DFT results

Q: What does PBEsol give for orthorhombic TaV3Pt12 (Fmm2)?
A: The unit cell volume (64 atoms) is 939.3 Å³.

Q: What does r2SCAN give for trigonal sodium chromate(VI) (P-3m1)?
A: The conventional cell volume is 190.8 Å³ and the number of formula units Z is 2.

Task: estimate the LDA result for monoclinic Zn2Pb2GeO8 (C2/m).
Answer: cell volume V (Z = 2) 319.9 Å³ and volume per atom 12.31 Å³

Task: estimate the r2SCAN result for rhombohedral ZrTa(PO4)3 (R3c).
Answer: unit cell volume (hexagonal axes, Z = 6) 1511 Å³

Task: estimate the PBEsol result for InHOSe (P21/m).
Answer: cell volume 134.4 Å³ and number of atoms in the cell 8

Q: What does WC give for ilmenite CdTiO3 (R-3)?
A: The volume of the unit cell (hexagonal axes, Z = 6) is 354.1 Å³.

Task: estimate the r2SCAN-L result for B19 TiPd.
Answer: unit-cell volume 62.60 Å³ and number of formula units Z 2

Task: estimate the r2SCAN+rVV10 result for rhombohedral Pr3P2 (R-3m).
Answer: cell volume (hexagonal axes) 447.3 Å³ and number of formula units Z 3

Task: estimate the r2SCAN+rVV10 result for Na3PrTb2Te6 (C2/m).
Answer: unit cell volume 765.4 Å³ and number of formula units Z 2

Q: What does r2SCAN give for orthorhombic Hf2NbRh6Zn3 (Immm)?
A: The unit cell volume (24 atoms) is 358.4 Å³.

Task: estimate the PET-MAD-S 1.6 (machine-learned potential) result for tetragonal TaAg (P4/nmm).
Answer: unit cell volume (Z = 2) 70.39 Å³

Task: estimate the EAM (force field) result for monoclinic Ti2TaMo3 (P2/m).
Answer: unit cell volume (Z = 1) 99.34 Å³ and volume per atom 16.56 Å³

Q: What does r2SCAN give for ZnSeO3 (P21/c)?
A: The unit cell volume (Z = 4) is 285.0 Å³.

Q: What does PBEsol give for tetragonal TiWCo3Al3 (P-4m2)?
A: The unit-cell volume is 103.1 Å³, the number of atoms in the cell is 8 and the volume per atom is 12.89 Å³.

Q: What does rev-vdW-DF2 give for orthorhombic SmBiW2O9 (Pnma)?
A: The conventional cell volume is 741.0 Å³ and the number of formula units Z is 4.

Task: estimate the r2SCAN result for monoclinic Ba2Ca4SeS5 (C2/m).
Answer: unit cell volume 651.8 Å³, number of atoms in the cell 24 and volume per atom 27.16 Å³

Q: What does r2SCAN give for trigonal Cs3KHg2H8 (P-3m1)?
A: The volume of the unit cell is 318.5 Å³ and the number of formula units Z is 1.

Task: estimate the PBE+U result for brannerite-type magnesium metavanadate (remark: it relaxed far from the starting structure).
Answer: volume of the unit cell (18 atoms) 248.0 Å³ and volume per atom 13.78 Å³

Task: estimate the PBE result for InGa2BSb4 (P3m1).
Answer: cell volume V 231.1 Å³ and number of atoms in the cell 8

Task: estimate the MACE-MPA-0 (machine-learned potential) result for orthorhombic LiAg3O2 (Ibam).
Answer: unit cell volume (Z = 4) 350.5 Å³ and volume per atom 14.61 Å³

Task: estimate the r2SCAN result for hexagonal YBe2Al3 (P6/mmm).
Answer: unit cell volume 95.10 Å³ and number of formula units Z 1

Task: estimate the PBEsol result for tetragonal InGa2P3 (I-4m2).
Answer: cell volume V 261.1 Å³, number of atoms in the cell 12 and volume per atom 21.76 Å³

Q: What does PET-MAD-S 1.6 (machine-learned potential) give for monoclinic Nb3Mo4 (C2/m)?
A: The unit cell volume is 233.6 Å³, the number of atoms in the cell is 14 and the volume per atom is 16.69 Å³.

Q: What does SCAN+rVV10 give for rhombohedral HgGa4As4Se (R3m)?
A: The conventional cell volume (hexagonal axes) is 707.6 Å³ and the number of formula units Z is 3.

Q: What does r2SCAN give for rhombohedral Ge7S3SeTe3 (R3m)?
A: The cell volume V (hexagonal axes, 42 atoms) is 1017 Å³.

Q: What does PBE give for cubic GeTe (Fm-3m)?
A: The unit cell volume (Z = 4) is 216.9 Å³ and the volume per atom is 27.11 Å³.

Q: What does HSE12s+SOC give for tetragonal TiPt6Sn (P4/mmm)?
A: The cell volume is 123.5 Å³ and the number of formula units Z is 1.

Task: estimate the r2SCAN+rVV10 result for BiGaO2 (P63/mmc).
Answer: conventional cell volume 223.0 Å³ and number of atoms in the cell 16

Q: What does r2SCAN give for tetragonal Mo2NH (I41/amd)?
A: The volume of the unit cell is 150.4 Å³ and the number of atoms in the cell is 16.

Q: What does r2SCAN+rVV10 give for hexagonal ScZnGa (P63mc)?
A: The unit-cell volume is 103.0 Å³, the number of formula units Z is 2 and the volume per atom is 17.17 Å³.

Q: What does r2SCAN give for Sc4Ni3Ru (P4/mmm)?
A: The conventional cell volume is 126.2 Å³ and the number of formula units Z is 1.

Task: estimate the vdW-DF-C09 result for monoclinic Sb3GaSeS3Te2 (Cm).
Answer: unit cell volume (Z = 2) 514.3 Å³ and volume per atom 25.71 Å³